First-principles data

| formula | space group | functional | remark | result |
|---|---|---|---|---|
| lanthanum nickel iridium arsenide LaNiIrAs2 | P4/nmm, no. 129 | r²SCAN | - | volume of the unit cell 181.5 Å³; number of atoms in the cell 10; volume per atom 18.15 Å³ |
| NaLiNi2F6 | R3 | r2SCAN+U | - | volume of the unit cell (hexagonal axes) 327.6 Å³; number of atoms in the cell 30; volume per atom 10.92 Å³ |
| orthorhombic OsB2 | - | SCAN | - | volume of the unit cell (Z = 2) 54.18 Å³; volume per atom 9.030 Å³ |
| K5Sn2Bi2H3 | P3m1 | rev-vdW-DF2 | - | volume of the unit cell 374.2 Å³; number of formula units Z 1 |
| RuPdAl2 | P4/mmm | SevenNet-0 (machine-learned potential) | - | volume of the unit cell 55.89 Å³; number of formula units Z 1 |
| TaK3Po3Se | R3m, no. 160 | r2SCAN+rVV10 | - | volume of the unit cell (hexagonal axes) 919.9 Å³; number of atoms in the cell 24 |
| Sn2S3Se | Pm | PET-OMAD-S+D3(BJ) (machine-learned potential) | - | volume of the unit cell 130.2 Å³; number of formula units Z 1 |
| LiTi2IrSn2 intermetallic | I-42d, no. 122 | r²SCAN | - | volume of the unit cell (Z = 4) 461.0 Å³ |
| iridium cobalt silicide IrCoSi4 | P4/mmm, no. 123 | SevenNet-l3i5 (machine-learned potential) | doubtful: it relaxed to a cell whose proportions differ from the given one's by over 8% | volume of the unit cell 83.59 Å³; number of atoms in the cell 6 |
| CsYSeTe | R3m | PET-OMat-S (machine-learned potential) | - | volume of the unit cell (hexagonal axes) 437.0 Å³; number of formula units Z 3 |
| ScRu2Ga2 | P4/mbm | r²SCAN | - | volume of the unit cell 151.2 Å³; number of formula units Z 2; volume per atom 15.12 Å³ |
| HfGe2TiO8 | Cmmm, no. 65 | DFT-LDA | - | volume of the unit cell 244.3 Å³; number of formula units Z 2; volume per atom 10.18 Å³ |